[r2SCAN] Zr2AlN MAX phase: lowest principal value of ρe-ph at 300 K from the r2SCAN functional = 22.32 μΩ cm, maximum-to-minimum directional resistivity ratio from the r²SCAN functional = 1.33, electrical resistivity due to phonon scattering at 77 K, calculated with Ziman's formula and the r2SCAN functional = 2.66 μΩ cm, r2SCAN relative temperature coefficient of the electron-phonon resistivity, d(ln ρ)/dT, at 300 K = 0.401 % per K, Drude momentum relaxation time at T = 300 K calculated with r²SCAN = 12.1 fs, ħω_p (r²SCAN) = 4.08 eV